Task: estimate the PET-OMAD-S (machine-learned potential) result for cubic BaCl2 (space group Fm-3m).
Answer: unit-cell volume (Z = 4) 380.6 Å³